First-principles data

Crystal & Space group & Method & Result \\
\hline
bismuth vanadate & #63 & PBE & cell volume V (24 atoms) 306.7 Å³ \\
Ir3NiSi2 & #115 & r2SCAN & cell volume V (6 atoms) 85.02 Å³ \\
Zn3Sc3O & #227 & r2SCAN & cell volume V 1709 Å³; number of atoms in the cell 112 \\
Mg4TlLi3F12 & #204 & r2SCAN & cell volume V 433.6 Å³; number of atoms in the cell 40 \\
Be3Hg2S4Se & #160 & r²SCAN+D4 & cell volume V (hexagonal axes) 564.9 Å³; number of formula units Z 3 \\
VZnGe & #129 & LDA & cell volume V (Z = 2) 85.22 Å³; volume per atom 14.20 Å³ \\
Zr3Si5C4Ge4 & #6 & PET-OMAD-S (machine-learned potential) & cell volume V 236.9 Å³; number of formula units Z 1 \\
In2AlBNP3 & #8 & MACE-MPA-0 (machine-learned potential) & cell volume V 295.3 Å³; number of formula units Z 2; volume per atom 18.46 Å³ \\
FeNb5 & #123 & SevenNet-l3i5 (machine-learned potential) & cell volume V (6 atoms) 102.2 Å³; volume per atom 17.04 Å³ \\
shandite-type Sn2Ni3S2 & - & r²SCAN+rVV10 & cell volume V (hexagonal axes) 336.2 Å³; number of formula units Z 3 \\
In2LaBa & #139 & r2SCAN & cell volume V (Z = 4) 530.2 Å³ \\
K7CuF9 & R3m & r2SCAN & cell volume V (hexagonal axes, 51 atoms) 907.3 Å³ \\